Calculated properties

Rb2Ag2SnTe4 (space group Fmm2) / PBEsol, with HSE06's band energies / acoustic phonon contribution to electron resistivity (to the nearest 5%) 10 % / electron momentum relaxation time 26 fs / electron mobility μe along the most favorable axis, from full electron–phonon matrix elements 120 cm² V⁻¹ s⁻¹ / thermopower magnitude at an electron density of 10¹⁸ cm⁻³ from the same model 370 μV/K / n-type density-of-states effective mass from HSE06 bands 0.42 m0 / acoustic-phonon contribution to the hole resistivity, to the nearest 5% 10 %